DFT results

formula	space group	system	theory	remark	result	measured
delta1-LiZnPO₄	-	(010) surface, outermost layer O, subsurface LiZnPO₂	r²SCAN	-	surface energy 0.91 J/m²	-
CdAs₂	I4₁22, no. 98	-	r2SCAN+rVV10	-	density 5.83 g/cm³; energy above competing phases -25 meV/atom; cohesive energy 2.62 eV/atom	density = 5.64 g/cm³ (tetragonal)
Ca₂Au₄ZnGaIn₂	C222, no. 21	-	MACE-MPA-0 (machine-learned potential)	-	volume 22.6 Å³ per atom	-
Zr₆IrBi₂	P6̄2m, no. 189	-	r²SCAN	-	nearest neighbours (Zr–Ir) 2.69 Å; nearest neighbours (Zr–Bi) 3.06 Å	-
Pt7ZnGe2	I4/mmm	-	r²SCAN	-	reflectance (450 nm) 61 %; reflectance (550 nm) 63 %; reflectance (633 nm) 62 %; reflectance (650 nm) 63 %	-
single-layer MoSe₂ contacted by Al (111)	-	-	r2SCAN+rVV10	-	unrelaxed work of separation 0.416 J/m²; spacing 3.15 Å; work function of the contact 4.05 eV	-
melt-quenched amorphous Si₂₄.₅Sr₁₃.₂O₆₂.₃	-	-	r2SCAN+rVV10	a learned potential made the glass; this method failed its lab check; its conductivities tend to be low	Allen-Feldman thermal conductivity at 300 K 0.630 W/(m K); thermal diffusivity at 300 K 0.338 mm²/s	-
Zn₂SiO₄ phase III	-	Zn_Si	HSE06	-	transition level above valence band (-1/-2) 2.73 eV; transition level below conduction band (-1/-2) 1.98 eV	-
V₃SiC	Pnma, no. 62	-	r²SCAN	-	elastic constant (C44) 164 GPa; elastic constant (C55) 124 GPa; elastic constant (C66) 186 GPa	-
Ca3Au4	R-3	-	r²SCAN	-	volume 23.2 Å³ per atom	-
TiP₂	Pnma, no. 62	-	r²SCAN	-	shear modulus 95.5 GPa; Young's modulus 232 GPa; Poisson ratio 0.22; density 4.28 g/cm³; hydrostatic bulk modulus 136 GPa; universal anisotropy index 0.27	TiP2 (phase not stated): density = 4.272 g/cm³ (X-ray)
In₄Al₂P₃Sb₃	P3m1, no. 156	+1.6% [112̄0] uniaxial strain	r2SCAN+D3(BJ)	-	energy relative to the unstrained cell 1.527 meV/atom; uniaxial stress, positive in tension 1.192 GPa	-
SrCuSi	P6₃/mmc, no. 194	-	r²SCAN	-	mean Bader charge (Sr) 1.39 e; mean Bader charge (Cu) -0.58 e; mean Bader charge (Si) -0.80 e	-
melt-quenched amorphous Sb₄TeS₅	-	-	r2SCAN+rVV10	a learned potential made the glass; this method failed its lab check; its conductivities tend to be low	Allen-Feldman thermal conductivity at 300 K 0.199 W/(m K); thermal diffusivity at 300 K 0.149 mm²/s	-
Na2MgCl4	Cmmm	-	evGW0@r2SCAN	-	calculated band gap 8.72 eV	-
ordered CaSe₀.₂S₀.₈	C2/m, no. 12	V_S, Wyckoff 4i, x = 0.4, y = 0, z = 0.1, growth conditions giving the defect its lowest formation energy	r2SCAN with HSE06 band edges	further charges may be stable	formation energy with Fermi level in mid gap -0.54 eV	-